Tl2TiF6 [P-3m1], electrons | HSE06 with spin–orbit coupling (remark: The electrons are so heavy that they may hop rather than move in bands, which the calculation assumes) | highest power factor over relaxation time (300 K) 12 ×10¹⁰ W/(m K² s) | highest power factor over relaxation time (600 K) 9.1 ×10¹⁰ W/(m K² s) | highest power factor over relaxation time (900 K) 6.6 ×10¹⁰ W/(m K² s)
tetragonal Ag6GeO8S [I41/amd], valence-band holes | r²SCAN with spin–orbit coupling (remark: The undoped crystal's own electrons and holes change the coefficient by 10 μV/K or more up to 10²⁰ per cm³ at 300 K, up to 10²⁰ at 600 K and up to 10²¹ at 900 K, and the second set's often at heavier doping and lower temperature too. Those values, of which some even have their sign reversed, hang on the gap, and on giving electrons and holes the same relaxation time. r2SCAN can close a real gap. HSE06 gives these bands a gap of 0.78 eV) | highest power factor over relaxation time (with a coefficient of at least 100 microvolt per K, 600 K) 6.3 ×10¹⁰ W/(m K² s)